DFT results

* TiO2-B: DFT (LDA) (remark: doubtful: it includes the strain energy of another functional's geometry) ΔE vs. anatase 4.76 meV per atom